DFT results

r2SCAN+U run on Li2V3O7 [R3] finished: net magnetic moment = 3.0 μB per formula unit
HSE run on Al15RuW8O48 [P312] (remark: the magnetic order is undecided) finished: magnetic moment per formula unit = 1.00 μB
GGA-PBE run on TiMo4B15 [R3m] finished: total magnetic moment per formula unit = 0.00 μB
BEEF-vdW run on CoPtAl2 [P21] (remark: another spin order may be lower) finished: magnetic moment per formula unit = 0.80 μB
r²SCAN run on SmRhSe3 [Pnma] (remark: 4f moments left out) finished: total magnetic moment = 0.00 μB/formula unit
r²SCAN run on ThAu3 [Pmmn] finished: net moment per formula unit = 0.00 μB
GGA-PBE run on BaLaS2 [R-3m] finished: magnetic moment per formula unit = 0.00 μB
HSE run on MgCe [Pm-3m] (remark: doubtful) finished: total magnetic moment = 0.22 μB/formula unit
r2SCAN+rVV10 run on monoclinic MnSb2S4 [C2/m] finished: total magnetic moment per formula unit = 0.00 μB
vdW-DF-cx run on rhombohedral Bi2Te3 [R-3m] finished: total magnetic moment = 0.00 μB per formula unit
r²SCAN run on SmCoGe [P4/nmm] (remark: 4f moments left out) finished: magnetic moment = 0.00 μB/formula unit
r²SCAN run on Ti3NbN4 [Pmm2] (remark: another spin order may be lower) finished: net moment = 2.55 μB/formula unit